Simulation summary

Ni4O3F2 [P-3m1] was studied in GGA-PBE, where its volume of the unit cell (9 atoms) equals 97.47 Å³.
Within GGA-PBEsol, cobalt digermanide (CoGe₂) [I4/mmm, tetragonal] is found to have a volume of the unit cell (6 atoms) of 82.54 Å³.
Within r²SCAN+rVV10, the cesium magnesium manganese bromide Cs₂MgMnBr₆ [Fm3̄m, cubic] is found to have a volume of the unit cell of 1224 Å³, a number of atoms in the cell of 40 and a volume per atom of 30.61 Å³.
BeGeP2 [I-42d] was studied in GGA-PBEsol, where its volume of the unit cell equals 275.9 Å³ and its number of formula units Z equals 4.
KNi4Se4 [Cmmm] was studied in r²SCAN, where its volume of the unit cell (18 atoms) equals 401.2 Å³.
Mg3In2Sn3 [Immm] was studied in SG4, where its volume of the unit cell (Z = 2) equals 377.5 Å³.
Within r²SCAN, Pb₃C₂Ge [P3m1, trigonal] is found to have a volume of the unit cell (Z = 2) of 276.1 Å³ and a volume per atom of 23.01 Å³.
Ta4CS5 [C2/m] was studied in r²SCAN, where its volume of the unit cell (Z = 2) equals 345.8 Å³.
TiNb₂ intermetallic [Cmcm, orthorhombic] was studied in r²SCAN, where its volume of the unit cell (12 atoms) equals 211.4 Å³.
the sodium silver selenide NaAgSe [F4̄3m, cubic] was studied in rSCAN, where its volume of the unit cell equals 276.0 Å³ and its number of formula units Z equals 4.
Within GGA-PBEsol, Zr4Fe6Ge7 [Im-3m] is found to have a volume of the unit cell (34 atoms) of 499.8 Å³.
the silver cadmium oxide Ag₂₄Cd₇O₃₂ [I23, cubic] was studied in r²SCAN, where its volume of the unit cell (126 atoms) equals 1687 Å³.